Calculated properties

Formula & Space group & System & Functional & Remark & Energy of formation [eV per atom] & experiment \\
\hline
SrCuSbOSe2 & P21/m & - & r2SCAN meta-GGA & - & -1.30 & - \\
Hf2Pd3Ag & P4mm & - & PBEsol+SOC & doubtful: it includes the strain energy of another functional's geometry & -0.68 & - \\
PdPu$_2$RbS$_4$ & Cmcm & - & r2SCAN meta-GGA & - & -1.71 & - \\
PtSeSn & P2$_1$3 & - & r2SCAN+rVV10 & - & -0.65 & - \\
MgLaAgSi2 & I-4m2 & - & optB88-vdW & - & -0.47 & - \\
In$_7$Sn$_2$ & P-31m & - & DFT (PBEsol) & - & -0.01 & - \\
Mg$_5$NiTe$_8$Zn$_2$ & Imm2 & - & r2SCAN meta-GGA & - & -0.76 & - \\
O$_3$PdSr & P6$_3$/mmc & - & r2SCAN meta-GGA & - & -1.57 & - \\
CGa$_2$Ti$_6$ & P4/mmm & - & r2SCAN meta-GGA & - & -0.54 & - \\
Al$_5$B$_2$N$_7$ & R3m & - & DFT-LDA & doubtful: it includes the strain energy of another functional's geometry & -1.41 & - \\
Sn2Te3 & R-3m & sheet, 1 layer & DFT (PBEsol) & doubtful: it includes the strain energy of another functional's geometry & -0.17 & - \\
AlAu$_2$Ta & P4mm & - & r2SCAN meta-GGA & - & -0.26 & - \\
CaCu3Ir4O12 & Im-3 & - & r2SCAN meta-GGA & - & -1.07 & - \\
CNTiW & Pmn2$_1$ & - & r2SCAN meta-GGA & - & -0.73 & - \\
I$_6$K$_2$MnSn & R-3 & - & r2SCAN+U+rVV10 & - & -1.04 & - \\
B$_6$Co$_2$FeMo$_6$ & Immm & - & r2SCAN meta-GGA & - & -0.44 & - \\
FeMnS$_3$ & P2$_1$/m & - & DFT-LDA & doubtful: it includes the strain energy of another functional's geometry & -0.67 & - \\
Au$_3$In$_2$ & P-3m1 & - & PET-OMat-S (machine-learned potential) & - & -0.19 & - \\
HfMoS$_6$Ta & P3m1 & - & rVV10 & - & -1.15 & - \\
Ag$_4$I$_5$Na & I4/mmm & - & AM05 & doubtful: it includes the strain energy of another functional's geometry & -0.38 & - \\
AcB$_2$F$_{10}$H & P2$_1$/m & - & r2SCAN meta-GGA & - & -3.32 & - \\
Ru4Rh2NiAl7 & C2/m & - & SOGGA & doubtful: it includes the strain energy of another functional's geometry & -0.80 & - \\
HfMgN$_2$ & I4$_1$/amd & - & rev-vdW-DF2 & - & -1.61 & - \\
Ga$_{12}$InMg$_3$ & P4/mmm & - & r2SCAN meta-GGA & - & 0.01 & - \\
Au$_6$Ba$_2$Si$_3$ & P-62m & - & r2SCAN meta-GGA & - & -0.48 & - \\
Ag$_2$LaZn & R-3m & - & DFT (PBEsol) & - & -0.22 & - \\
AlKO$_2$ & P6$_3$/mmc & - & r2SCAN+D3(BJ)-ATM & - & -2.66 & AlKO2 (Pbca): formation enthalpy -1141 kJ/mol (298 K) \\
CNTiV & P4mm & - & r2SCAN meta-GGA & - & -1.18 & - \\
Sn2PtS4Se2 & C2/m & - & rVV10 & - & -0.46 & - \\
BaS$_4$Sr$_3$ & Cmmm & - & DFT (PBEsol) & - & -2.18 & - \\
CrN$_5$Nb$_4$ & I4/m & - & SevenNet-l3i5 (machine-learned potential) & - & -0.77 & - \\
GaScTiZn & F-43m & - & r2SCAN meta-GGA & - & -0.43 & - \\